DFT-PBEsol run on MgCoZn4O6 (P3) finished: conventional cell volume = 141.7 Å³, number of atoms in the cell = 12
PET-OMat (a learned potential that was trained on PBE), at its own relaxed structure and not DFT's run on IrSn2 (Fm-3m) finished: conventional cell volume (12 atoms) = 266.0 Å³
r²SCAN+rVV10 run on ordered Ac2Te2.5S0.5 (P2_1/m) finished: conventional cell volume = 713.6 Å³, number of atoms in the cell = 20
r²SCAN+rVV10 run on Cs6K2O (I4/mmm) finished: conventional cell volume = 1489 Å³, number of atoms in the cell = 18, volume per atom = 82.70 Å³
hybrid DFT (HSE06) run on Li2SO4·H2O (P2_1) finished: conventional cell volume (Z = 2) = 209.6 Å³, volume per atom = 10.48 Å³
r²SCANh run on BaMg2Sb2 (P-3m1) finished: conventional cell volume (5 atoms) = 162.3 Å³
DFT (r2SCAN) run on sinoite (Si2N2O) finished: conventional cell volume (Z = 4) = 237.4 Å³
Stillinger-Weber (force field) run on Hg2SeS (P-4m2) finished: conventional cell volume (4 atoms) = 106.3 Å³
PET-OMat-S (machine-learned potential) run on ordered Hf0.5Zr0.5Se2 (P-4m2) finished: conventional cell volume = 146.2 Å³, number of atoms in the cell = 6, volume per atom = 24.37 Å³
r²SCAN+rVV10 run on NiScAlS4 (Pnma) finished: conventional cell volume = 530.6 Å³, number of atoms in the cell = 28, volume per atom = 18.95 Å³
rev-vdW-DF2 run on Tl4O3 (P2_1/m) finished: conventional cell volume = 279.2 Å³, number of atoms in the cell = 14, volume per atom = 19.94 Å³
r²SCAN+D4 run on Ac3Ge2C12 (P-3m1) finished: conventional cell volume (Z = 1) = 261.6 Å³
DFT (r2SCAN) run on La2PtGe (P2_1/m) finished: conventional cell volume = 214.1 Å³, number of formula units Z = 2, volume per atom = 26.76 Å³
DFT (r2SCAN) run on LaAuGa (Pnma) finished: conventional cell volume = 279.7 Å³, number of formula units Z = 4, volume per atom = 23.31 Å³
PET-OMAD-S (machine-learned potential) run on GeSi3 (Pmmn) finished: conventional cell volume = 164.8 Å³, number of formula units Z = 2
HSE06+D3 run on 2H-WSe2 (P6_3/mmc) finished: conventional cell volume (Z = 2) = 121.3 Å³, volume per atom = 20.21 Å³
r²SCAN+D3(BJ)+SOC run on Na4RaP2 (R-3m) finished: conventional cell volume (hexagonal axes) = 536.3 Å³, number of formula units Z = 3
SCAN+rVV10 run on KNaLiVTe4 (I-4) finished: conventional cell volume (Z = 2) = 534.3 Å³
MACE-MPA-0 (machine-learned potential) run on CoNiCu (P3m1) finished: conventional cell volume (3 atoms) = 33.77 Å³, volume per atom = 11.26 Å³
r²SCAN+D4 run on CdCl2 (C2/m) finished: conventional cell volume (Z = 6) = 447.3 Å³
rev-vdW-DF2 run on Pb4SSe3 (Pmm2) finished: conventional cell volume = 224.9 Å³, number of formula units Z = 1
PET-OMat-S (machine-learned potential) run on Hf3SiN4 (Pm-3m) finished: conventional cell volume = 92.25 Å³, number of formula units Z = 1
DFT (r2SCAN) run on fergusonite LuNbO4 (C2/c) finished: conventional cell volume (24 atoms) = 284.7 Å³
vdW-DF3-opt2 run on Na2CuAlP2 (Ibam) finished: conventional cell volume = 429.8 Å³, number of formula units Z = 4, volume per atom = 17.91 Å³